First-principles data

DFT (r2SCAN) gives In<sub>3</sub>AsS<sub>2</sub> (Immm) a wavelength of the dip in R(λ) of 590 nm and a reflectivity at the bottom of the spectral dip of 21 %. the study of a defect (r2SCAN, against HSE06's band edges, with one trapped carrier's self-interaction removed) predicts that a Na<sub>i</sub> center in Sr<sub>6</sub>CaSn(BO<sub>3</sub>)<sub>6</sub> (R-3) has a mid-gap defect formation energy in the most favourable chemical-potential limit of 1.93 eV and a formation energy of the interstitial with the Fermi level at midgap, referenced to the pure element of 0.53 eV. DFT (r2SCAN) gives Y<sub>4</sub>PSeS<sub>2</sub> (P2/m) an absorption cross section per particle volume (C<sub>abs</sub>/V) for a small sphere immersed in water, 400 to 700 nm of 36 μm²/μm³ and an absorption cross section per particle volume (C<sub>abs</sub>/V) for a small sphere immersed in water, 700 to 1350 nm of 8.3 μm²/μm³. DFT (r2SCAN) gives the (001) surface of La2C2Cl (C2/c) (ending in La over C) a workfunction of 2.5 eV. HSEsol predicts that Tl3NbSe4 (I-43m) has a calculated direct band gap of 2.57 eV, a calculated band-gap energy (incl. SOC) of 2.18 eV, a calculated density of 7.09 g cm⁻³ and a signed distance to the hull of all other phases (positive above) of 0 meV per atom. DFT (r2SCAN) gives YFeRuAsP (C2) a density of states within about 0.4 eV of the Fermi energy of 0.414 states/eV per atom and an enthalpy of mixing ΔH<sub>mix</sub> from the I4mm end members YRu<sub>2</sub>AsP and YFe<sub>2</sub>AsP of 36.37 meV per atom. DFT (r2SCAN) gives ordered W<sub>0.5</sub>Mo<sub>0.5</sub>S<sub>2</sub> (Cmm2) (remark: signs depend on the cell's orientation) a second-order non-linear optical coefficient d31 of 14.4 pm/V, a second-order non-linear optical coefficient d33 of -9.51 pm/V and a second-order non-linear optical coefficient d32 of -1.80 pm/V. hybrid DFT (HSE06) predicts that the (Ga<sub>Si</sub> + Bi<sub>Si</sub>) complex in diamond cubic Si (Fd-3m) has a pairing energy (positive = bound) for (Bi<sub>Si</sub>-Ga<sub>Si</sub>)<sup>0</sup> formed from Bi<sub>Si</sub><sup>+1</sup> + Ga<sub>Si</sub><sup>-1</sup> of 0.67 eV. DFT (r2SCAN) gives Zn<sub>5</sub>Ga<sub>4</sub>Al<sub>2</sub> (C2/m) a CIELAB lightness L* of 93, a colour parameter a* of 0.00, a CIE b* of -1 and a C* of 1. r2SCAN+rVV10 predicts that CsAmCdPo<sub>3</sub> (Cmcm) has a calculated band-gap energy (incl. SOC) of 0.00 eV. EAM (force field) predicts that PtAl4 (R-3m) (remark: doubtful: it relaxed to a cell whose proportions differ from the given one's by over 8%; without LO-TO splitting) has a highest optical phonon frequency at Γ of 303 cm-1. DFT (r2SCAN) gives the (21-30) surface of hexagonal YGaO<sub>3</sub> (P6<sub>3</sub>cm) (terminated by Ga<sub>0.5</sub>O (out of YGaO<sub>3</sub>) over a half-occupied layer of O, YGa<sub>0.5</sub>O (out of YGaO), a half-occupied layer of O and YGaO<sub>3</sub>, from the bulk band edges) a surface IP of 6.2 eV.